Formula	Symmetry	Case	Theory	Remark	Result
cubic K<sub>4</sub>GeSe<sub>4</sub>	P-43n	substitutional F impurity at the Se site (F<sub>Se</sub>), site 24i at 0.1 0.35 0.61	HSE06	-	trap level E<sub>t</sub> − E<sub>v</sub> (1-/1+) 2.02 eV; trap depth E<sub>c</sub> − E<sub>t</sub> (1-/1+) 1.22 eV
tetragonal SrAu<sub>2</sub>O<sub>4</sub>	I4<sub>1</sub>/a	substitutional Cl impurity at the O site (Cl<sub>O</sub>)	r2SCAN with HSE06 band edges	-	trap level E<sub>t</sub> − E<sub>v</sub> (0/1+) 2.36 eV; donor ionization energy (0/1+) 0.89 eV; acceptor ionization energy (1-/0) 2.72 eV; trap depth E<sub>c</sub> − E<sub>t</sub> (1-/0) 0.54 eV
Zn(N3)2	P21/c	O on N's site, site 4e at 0.16 0.54 0.67	r2SCAN+rVV10 with HSE06 band edges	-	trap level E<sub>t</sub> − E<sub>v</sub> (1-/1+) 1.68 eV; trap depth E<sub>c</sub> − E<sub>t</sub> (1-/1+) 3.22 eV
melt-quenched amorphous Al<sub>42.86</sub>N<sub>14.29</sub>O<sub>42.86</sub>	-	electrons trapped by the film itself, mean over sites	r²SCAN	the same calculation in HSE06 failed its lab check in oxides; a learned potential made the glass	acceptor ionization energy (1-/0) 4.13 eV; trap level E<sub>t</sub> − E<sub>v</sub> (2-/1-) 3.58 eV; trap level E<sub>t</sub> − E<sub>v</sub> (2-/0) 3.85 eV
CdZnTe2	R3m	Te vacancy, site 3a at 0 0 0.62	r2SCAN+rVV10 with HSE06 band edges	-	trap level E<sub>t</sub> − E<sub>v</sub> (0/2+) 0.32 eV; trap depth E<sub>c</sub> − E<sub>t</sub> (0/2+) 1.37 eV; trap level E<sub>t</sub> − E<sub>v</sub> (2-/0) 1.53 eV; trap depth E<sub>c</sub> − E<sub>t</sub> (2-/0) 0.16 eV
periclase (magnesium monoxide)	-	B–H defect pair (B<sub>Mg</sub>–H<sub>i</sub>)	PBE0	at or just beyond a band edge in HSE06	trap level E<sub>t</sub> − E<sub>v</sub> (2-/0) 7.05 eV; trap depth E<sub>c</sub> − E<sub>t</sub> (2-/0) 0.23 eV
alpha-quartz silicon(IV) oxide	-	C–O defect pair (C<sub>Si</sub>–O<sub>i</sub>)	PBE0	C_Si–O_i(-2) is lower with its parts further apart	trap level E<sub>t</sub> − E<sub>v</sub> (2-/0) 5.20 eV
amorphous InGaZnO4	-	Ni on In's site, mean over sites	HSE06	this method failed its lab check; a learned potential made the glass	acceptor ionization energy (1-/0) 1.36 eV; trap depth E<sub>c</sub> − E<sub>t</sub> (1-/0) 1.33 eV
Si2N2O	Cmc21	P on Si's site next to interstitial H	r²SCAN	-	trap level E<sub>t</sub> − E<sub>v</sub> (2-/0) 4.54 eV
wurtzite aluminium nitride	-	substitutional As impurity at the Al site (As<sub>Al</sub>)	HSE06	further charges may be stable	trap level E<sub>t</sub> − E<sub>v</sub> (0/2+) 3.26 eV; trap depth E<sub>c</sub> − E<sub>t</sub> (0/2+) 2.34 eV; trap level E<sub>t</sub> − E<sub>v</sub> (2-/0) 4.57 eV; trap depth E<sub>c</sub> − E<sub>t</sub> (2-/0) 1.03 eV; trap level E<sub>t</sub> − E<sub>v</sub> (4-/2-) 5.56 eV; trap depth E<sub>c</sub> − E<sub>t</sub> (4-/2-) 0.04 eV
monoclinic hafnium(IV) oxide	-	substitutional Si impurity at the Hf site (Si<sub>Hf</sub>)	r2SCAN with HSE06 band edges	further charges may be stable	acceptor ionization energy (1-/0) 4.42 eV; trap depth E<sub>c</sub> − E<sub>t</sub> (1-/0) 1.27 eV; trap level E<sub>t</sub> − E<sub>v</sub> (2-/1-) 4.91 eV
β-trisilicon tetranitride	-	interstitial N (N<sub>i</sub>)	r2SCAN with HSE06 band edges	-	trap level E<sub>t</sub> − E<sub>v</sub> (1+/2+) 0.36 eV; trap depth E<sub>c</sub> − E<sub>t</sub> (1+/2+) 5.40 eV; trap level E<sub>t</sub> − E<sub>v</sub> (0/1+) 1.21 eV; donor ionization energy (0/1+) 4.56 eV; acceptor ionization energy (1-/0) 2.18 eV; trap depth E<sub>c</sub> − E<sub>t</sub> (1-/0) 3.59 eV